Compound & Symmetry & Theory & Remark & Result \\
\hline
orthorhombic YIr$_{2}$B$_{2}$ & Fddd & r2SCAN meta-GGA & - & conventional cell volume 582.6 Å³; number of atoms in the cell 40 \\
TaV3Te8 & R-3m & r²SCAN+rVV10 & - & conventional cell volume (hexagonal axes, Z = 6) 1960 Å³; volume per atom 27.22 Å³ \\
SrLaAg2P2 & P-3m1 & PET-MAD-S 1.6 (machine-learned potential) & - & conventional cell volume 138.1 Å³; number of atoms in the cell 6 \\
K2Pd & P6/mmm & DFT (PBEsol) & - & conventional cell volume (Z = 1) 84.14 Å³ \\
Pb2Mg2STe2Se & Amm2 & Hartree-Fock+SOC & doubtful: it relaxed to a cell whose proportions differ from the given one's by over 8% & conventional cell volume (16 atoms) 547.6 Å³; volume per atom 34.23 Å³ \\
CsTa3O12Se2 & P-3m1 & revTPSS & - & conventional cell volume 292.7 Å³; number of atoms in the cell 18 \\
Cs5Sr2BiSb2 & I4mm & DFT (PBE) & - & conventional cell volume (20 atoms) 1021 Å³ \\
α-zirconium & - & r2SCAN meta-GGA & - & conventional cell volume 47.00 Å³; number of atoms in the cell 2 \\
tetragonal Pb$_{2}$ZrTiO$_{4}$S$_{2}$ & I4mm & MACE-MPA-0 (machine-learned potential) & - & conventional cell volume (20 atoms) 369.1 Å³ \\
orthorhombic Tl$_{3}$SnV$_{4}$O$_{16}$ & Pmm2 & r2SCAN meta-GGA & - & conventional cell volume 307.9 Å³; number of formula units Z 1; volume per atom 12.83 Å³ \\
monoclinic HfLiAu$_{3}$Hg & Cm & r2SCAN meta-GGA & - & conventional cell volume (Z = 2) 220.5 Å³; volume per atom 18.37 Å³ \\
titanium aluminum carbide 312 MAX phase & - & BLYP & - & conventional cell volume 158.2 Å³; number of formula units Z 2 \\
orthorhombic Cd$_{3}$ZnSe$_{4}$ & Amm2 & vdW-DF2 & - & conventional cell volume (16 atoms) 489.0 Å³; volume per atom 30.56 Å³ \\
rhombohedral lithium scandium tetrafluoride & R-3m & DFT-LDA & - & conventional cell volume (hexagonal axes) 187.6 Å³; number of formula units Z 3; volume per atom 10.42 Å³ \\
tetragonal HfCuGa$_{2}$ & P4/mmm & r2SCAN meta-GGA & - & conventional cell volume (4 atoms) 62.47 Å³; volume per atom 15.62 Å³ \\
tetragonal La$_{2}$Pd$_{3}$AuSn$_{4}$ & P-4m2 & r2SCAN meta-GGA & - & conventional cell volume (10 atoms) 230.6 Å³ \\